{"compound": "TiNb", "space_group": "Pmmn", "method": "PBEsol+DMFT", "Sommerfeld parameter γ [mJ/(mol K²)]": 9.900, "measured": "Ti0.5Nb0.5 (alloy, Im-3m): Sommerfeld coefficient 10.76 mJ/(mol K²) (low-temperature specific heat)"}
{"compound": "V6Ge2P", "space_group": "P-62m", "method": "r2SCAN", "hull distance [meV/atom]": 18, "E_coh [eV atom⁻¹]": 4.90, "DOS(EF) [per eV per atom]": 0.71, "band-structure Sommerfeld coefficient γ_band [mJ/(mol K²)]": 15.12, "mass density [g cm⁻³]": 6.51}
{"compound": "La2Rh4Ge3Sb", "space_group": "P-4m2", "method": "r2SCAN", "hull distance [meV/atom]": 57, "E_coh [eV atom⁻¹]": 5.30, "DOS(EF) [per eV per atom]": 0.48, "band-structure Sommerfeld coefficient γ_band [mJ/(mol K²)]": 11.2, "mass density [g cm⁻³]": 8.83, "formation energy E_f calculated with spin–orbit coupling (SOC) [eV atom⁻¹]": -0.922}
{"compound": "Ca3Au2Sn4", "space_group": "C2/m", "method": "r2SCAN", "hull distance [meV/atom]": 86, "E_coh [eV atom⁻¹]": 3.54, "DOS(EF) [per eV per atom]": 0.39, "band-structure Sommerfeld coefficient γ_band [mJ/(mol K²)]": 8.19, "mass density [g cm⁻³]": 7.18, "formation energy E_f calculated with spin–orbit coupling (SOC) [eV atom⁻¹]": -0.639}
{"compound": "melt-quenched amorphous Ta25.6Zr3.5O70.9", "method": "r2SCAN+rVV10", "remark": "a learned potential made the glass", "vibrational entropy S_vib at 300 K [k_B per atom]": 2.44, "vibrational zero-point energy [meV/atom]": 71.4}
{"compound": "Ti6C", "space_group": "P-31m", "system": "on the lattice of Sc6C", "method": "PBEsol+DMFT", "Sommerfeld parameter γ [mJ/(mol K²)]": 29.302}
{"compound": "Mn2CrO6", "space_group": "P-31m", "method": "r2SCAN+U", "hull distance [meV/atom]": 63, "DOS(EF) [per eV per atom]": 0.25, "band-structure Sommerfeld coefficient γ_band [mJ/(mol K²)]": 5.31, "mass density [g cm⁻³]": 5.15}
{"compound": "Hf6CoBi2", "space_group": "P-62m", "method": "a learned potential, harmonic, on a structure that the potential relaxed and DFT didn't", "edge ratio ν_high/ν_low of the lowest-lying vibrational band gap predicted by an ML potential (1 for a gapless spectrum)": 1.07, "zero-point vibrational energy (ZPVE) from a machine-learning interatomic potential [meV/atom]": 21.6, "vibrational entropy at 298 K by a learned potential [J/(mol K)]": 374.4}
{"compound": "La6Ni4N6Sb3P", "space_group": "Amm2", "method": "PBEsol+DMFT", "Sommerfeld parameter γ [mJ/(mol K²)]": 13.84}
{"compound": "Pd4Bi", "space_group": "Imma", "method": "r2SCAN", "hull distance [meV/atom]": 84, "E_coh [eV atom⁻¹]": 3.87, "DOS(EF) [per eV per atom]": 0.82, "band-structure Sommerfeld coefficient γ_band [mJ/(mol K²)]": 9.65, "mass density [g cm⁻³]": 12.38, "formation energy E_f calculated with spin–orbit coupling (SOC) [eV atom⁻¹]": -0.082}
{"compound": "YSc4GaN6", "space_group": "P-3m1", "method": "r2SCAN", "frequency of the lowest Γ-point optical mode (negative values denote imaginary frequencies) [1/cm]": 51.20, "coefficient of linear expansion at 300 K averaged over the three principal axes [×10⁻⁶ K⁻¹]": 9.222, "average Grüneisen parameter at 300 K": 2.036, "constant-pressure heat capacity at 300 K [J/(mol K)]": 237.5, "absolute entropy at 298.15 K [J/(mol K)]": 220.4}
{"compound": "La3RhSn5", "space_group": "P-62m", "method": "r2SCAN", "hull distance [meV/atom]": 70, "E_coh [eV atom⁻¹]": 4.50, "DOS(EF) [per eV per atom]": 0.73, "band-structure Sommerfeld coefficient γ_band [mJ/(mol K²)]": 15.57, "mass density [g cm⁻³]": 7.47, "formation energy E_f calculated with spin–orbit coupling (SOC) [eV atom⁻¹]": -0.771}